Q: What does r2SCAN give for a chlorine atom occupying an oxygen lattice site (next to 2 Ir and 1 W) in IrWO<sub>5</sub> (Amm2) (substitution level 1/20)?
A: The mean density of states in a window of roughly ±0.4 eV centred on E<sub>F</sub> is 0.301 states/eV per atom.

Task: estimate the AM05 result for a lead atom occupying a magnesium lattice site in MgTi<sub>4</sub>InC<sub>2</sub> (P-6m2) (substitution level 1/4).
Answer: mean density of states in a window of roughly ±0.4 eV centred on E<sub>F</sub> 0.546 states/eV per atom

Q: What does HSE12s give for a neutral C interstitial in Hf2Pd3Ag (P4mm) (24-atom cell)?
A: The mean density of states in a window of roughly ±0.4 eV centred on E<sub>F</sub> is 0.259 states/eV per atom.

Q: What does HSE06 give for Co<sub>9</sub>CuSn<sub>2</sub> (P-3m1)?
A: The mean density of states in a window of roughly ±0.4 eV centred on E<sub>F</sub> is 0.340 states/eV per atom, the near-E<sub>F</sub> spin polarization is -30.89 % and the maximum site-projected spin moment is 2.166 μ_B.

Q: What does PBEsol give for NbMoWPt<sub>2</sub>Si<sub>6</sub> (P1) (P1-type order, 0% pairs of dissimilar atoms) (remark: doubtful: the average over energy may be far from the value at the Fermi level itself, and can even change the other way)?
A: The mean density of states in a window of roughly ±0.4 eV centred on E<sub>F</sub> is 0.468 states/eV per atom.

Q: What does r2SCAN give for a lead atom occupying a tin lattice site (next to 3 S and 3 Se) in V<sub>2</sub>Sn<sub>2</sub>S<sub>5</sub>Se<sub>3</sub> (Pm) (substitution level 1/4) (remark: doubtful: the cells may differ in a second way, such as a distortion that only some of them made, so their differences needn't come from the stated change)?
A: The mean density of states in a window of roughly ±0.4 eV centred on E<sub>F</sub> is 0.427 states/eV per atom, the near-E<sub>F</sub> spin polarization is 59.76 %, the total spin moment per cell is 3.695 μ_B and the maximum site-projected spin moment is 1.269 μ_B.

Q: What does HSE06 give for a rhenium atom occupying a cobalt lattice site in CoPt<sub>3</sub> (Pm-3m) (substitution level 1/8)?
A: The mean density of states in a window of roughly ±0.4 eV centred on E<sub>F</sub> is 0.474 states/eV per atom, the near-E<sub>F</sub> spin polarization is -5.98 %, the total spin moment per cell is 25.18 μ_B and the maximum site-projected spin moment is 2.529 μ_B.

Task: estimate the revTPSS result for TiCrRu2Ir4 (P4/mmm).
Answer: mean density of states in a window of roughly ±0.4 eV centred on E<sub>F</sub> 0.839 states/eV per atom

Task: estimate the GAM result for a gallium atom occupying a silicon lattice site in HfWSi (Pnma) (substitution level 1/8).
Answer: mean density of states in a window of roughly ±0.4 eV centred on E<sub>F</sub> 0.358 states/eV per atom

Q: What does HSE06 give for LaYRu2Ge2Si4 (Amm2)?
A: The mean density of states in a window of roughly ±0.4 eV centred on E<sub>F</sub> is 0.296 states/eV per atom, the G<sub>VRH</sub> is 59.20 GPa, the VRH Young's modulus is 153.3 GPa, the ω<sub>max</sub>(Γ) of the simulation cell is 444.5 cm-1, the mixing energy relative to LaRuGeSi<sub>2</sub> and YRuGeSi<sub>2</sub> in the I4mm structure is 3.447 meV/atom and the ν<sub>H</sub> is 0.295.

Task: estimate the PBEsol result for a vanadium atom occupying a chromium lattice site in CrMnAl (I4mm) (substitution level 1/9).
Answer: mean density of states in a window of roughly ±0.4 eV centred on E<sub>F</sub> 0.633 states/eV per atom

Task: estimate the r2SCAN+rVV10 result for HgO (I4/mmm).
Answer: mean density of states in a window of roughly ±0.4 eV centred on E<sub>F</sub> 0.311 states/eV per atom, G<sub>VRH</sub> 17.13 GPa, VRH Young's modulus 49.35 GPa and ν<sub>H</sub> 0.441